{"formula": "GaSc2C2", "sg": "I4/mmm, no. 139", "xc": "AM05", "calculated band gap [eV]": 0.00}
{"formula": "zinc-blende BP", "sg": "F-43m", "case": "-0.75% uniaxial strain along [111]", "xc": "GW (G0W0@PBE)", "calculated band gap [eV]": 1.85, "measured": "unstrained BP (adamantine, F-43m): band gap = 2.0 eV (300 K)"}